Calculated properties

| compound | space group | method | remark | result |
|---|---|---|---|---|
| RuHfLaKO6 | F-43m, cubic | PBEsol | - | volume of the conventional unit cell 505.7 Å³; number of formula units Z 4 |
| TaS4I | C2/c | r²SCAN+rVV10 | - | volume of the conventional unit cell (24 atoms) 615.8 Å³ |
| WMoAgCs3O8 | P3m1, trigonal | r2SCAN | - | volume of the conventional unit cell (Z = 1) 286.5 Å³; volume per atom 20.46 Å³ |
| PbBi2S4 | R-3m | r²SCAN+rVV10 | - | volume of the conventional unit cell (hexagonal axes) 548.9 Å³; number of formula units Z 3 |
| In7ZnMg4 | P-3m1, trigonal | r2SCAN | - | volume of the conventional unit cell (Z = 1) 278.5 Å³ |
| Sn2Ti | Fddd, orthorhombic | r2SCAN | - | volume of the conventional unit cell (Z = 8) 501.7 Å³ |
| NiPtCoSi3 | Pmm2, orthorhombic | PET-OMat-S (machine-learned potential) | doubtful: it relaxed to a cell whose proportions differ from the given one's by over 8% | volume of the conventional unit cell (Z = 1) 82.83 Å³ |
| PdCs2Se4 | I-42d, tetragonal | r²SCAN+rVV10 | - | volume of the conventional unit cell 928.5 Å³; number of formula units Z 4 |
| HgCd2S3 | Cc | r²SCAN+rVV10 | - | volume of the conventional unit cell 605.3 Å³; number of atoms in the cell 24 |
| ZnPt2Sr2 | C2/c, monoclinic | r2SCAN | - | volume of the conventional unit cell 470.8 Å³; number of atoms in the cell 20 |
| Ca3Cu2In3 | C2/m | r2SCAN | - | volume of the conventional unit cell 392.0 Å³; number of atoms in the cell 16 |
| Pt4La3Ge2Si2 | Immm, orthorhombic | MACE-MPA-0 (machine-learned potential) | - | volume of the conventional unit cell 465.0 Å³; number of atoms in the cell 22 |
| Sn4Pd3Ag6Cu3 | Cm, monoclinic | r2SCAN | - | volume of the conventional unit cell 540.6 Å³; number of formula units Z 2 |
| CsMnVF6 | Imma | r²SCAN+U | - | volume of the conventional unit cell 598.7 Å³; number of formula units Z 4; volume per atom 16.63 Å³ |
| ordered Na0.8Li0.2At | R-3m, rhombohedral | r²SCAN+rVV10 | - | volume of the conventional unit cell (hexagonal axes, 30 atoms) 1034 Å³ |
| InB7P8 | P-6m2, hexagonal | PBE+D3(BJ) | - | volume of the conventional unit cell 266.4 Å³; number of formula units Z 1 |
| MnCd2Se3 | P63mc, hexagonal | HISS | not the ground state | volume of the conventional unit cell (Z = 2) 333.1 Å³ |
| Au10LaBa | Pmmm, orthorhombic | PBEsol | - | volume of the conventional unit cell 255.9 Å³; number of atoms in the cell 12 |
| AuNiLa2 | Pmn21, orthorhombic | r2SCAN | - | volume of the conventional unit cell 203.0 Å³; number of formula units Z 2 |
| In3P2As | Imm2 | PET-MAD-S 1.6 (machine-learned potential) | - | volume of the conventional unit cell (Z = 2) 319.2 Å³; volume per atom 26.60 Å³ |
| NbCoLiSe4 | P3m1, trigonal | r2SCAN | - | volume of the conventional unit cell 134.2 Å³; number of formula units Z 1 |
| Ni6MgAs4 | P-6m2, hexagonal | PBEsol | - | volume of the conventional unit cell (11 atoms) 144.8 Å³ |
| B-Ta2O5 | C2/c, monoclinic | r2SCAN | - | volume of the conventional unit cell (Z = 4) 336.8 Å³ |
| GaMn2W | Fm-3m, cubic | r²SCAN+rVV10 | - | volume of the conventional unit cell 224.1 Å³; number of atoms in the cell 16 |